{"formula": "tetragonal RhAgZn2", "sg": "P4/mmm", "xc": "r2SCAN", "volume of the conventional unit cell (Z = 1) [Å³]": 56.88}
{"formula": "triclinic Zr3GeP", "sg": "P-1", "xc": "r²SCAN+rVV10", "unit cell volume (20 atoms) [Å³]": 399.8}
{"formula": "tetragonal K2LiScI6", "sg": "I4/m", "xc": "r2SCAN", "unit cell volume (Z = 2) [Å³]": 767.4}
{"formula": "rhombohedral MgZnTi2O6", "sg": "R3", "xc": "PBEsol", "volume of the unit cell (hexagonal axes, 30 atoms) [Å³]": 305.6}
{"formula": "Au2Ge2BiSb", "sg": "Pm", "xc": "r2SCAN", "unit cell volume [Å³]": 136.4, "number of formula units Z": 1}
{"formula": "orthorhombic LaYbSe2S", "sg": "Cmc21", "xc": "r2SCAN", "unit cell volume (20 atoms) [Å³]": 517.2}
{"formula": "trigonal Sn2SiGe3", "sg": "P3m1", "xc": "r²SCAN+rVV10", "conventional cell volume (12 atoms) [Å³]": 313.1}
{"formula": "trigonal AgIr3Ni2", "sg": "P3m1", "xc": "PBEsol", "unit cell volume [Å³]": 80.89, "number of formula units Z": 1}
{"formula": "rhombohedral RaPdCl6", "sg": "R-3m", "xc": "BEEF-vdW", "unit-cell volume (hexagonal axes, Z = 3) [Å³]": 691.8}
{"formula": "tetragonal UCuAs2", "sg": "P4/nmm", "xc": "PET-OMat-S (machine-learned potential)", "cell volume [Å³]": 150.0, "number of atoms in the cell": 8, "volume per atom [Å³]": 18.75}
{"formula": "tetragonal K2TeCl4", "sg": "I4/mmm", "xc": "PET-MAD-S 1.6 (machine-learned potential)", "unit cell volume (14 atoms) [Å³]": 436.9, "volume per atom [Å³]": 31.20}
{"formula": "thiospinel MgTi2S4", "xc": "r2SCAN", "unit cell volume [Å³]": 1109, "number of atoms in the cell": 56, "volume per atom [Å³]": 19.81}